{"compound": "Cr3Re7", "space_group": "P3m1", "method": "r2SCAN", "cell volume V [Å³]": 138.9, "number of atoms in the cell": 10, "volume per atom [Å³]": 13.89}
{"compound": "tetragonal BaAgPTe4", "space_group": "I-4, tetragonal", "method": "r2SCAN", "volume of the unit cell [Å³]": 555.7, "number of atoms in the cell": 14}
{"compound": "Zr2PtPdGa2", "space_group": "P-6m2", "method": "PBEsol", "conventional cell volume (Z = 1) [Å³]": 100.1}
{"compound": "orthorhombic Ho2HgPb3", "space_group": "Cmmm, orthorhombic", "method": "r2SCAN", "cell volume [Å³]": 320.3, "number of formula units Z": 2}
{"compound": "orthorhombic CoMnFeO4", "space_group": "Imma, orthorhombic", "method": "r2SCAN+U", "volume of the conventional unit cell (Z = 4) [Å³]": 297.4}
{"compound": "orthorhombic VSe5", "space_group": "Cmcm, orthorhombic", "method": "r2SCAN+rVV10", "unit-cell volume (Z = 4) [Å³]": 572.6, "volume per atom [Å³]": 23.86}
{"compound": "tetragonal Nb4CN2", "space_group": "I-4m2, tetragonal", "method": "PET-MAD-S 1.6 (machine-learned potential)", "volume of the unit cell (Z = 2) [Å³]": 171.5}
{"compound": "monoclinic SnSi5Ge5C", "space_group": "Pm, monoclinic", "method": "GFN1-xTB (tight binding)", "cell volume [Å³]": 254.5, "number of atoms in the cell": 12}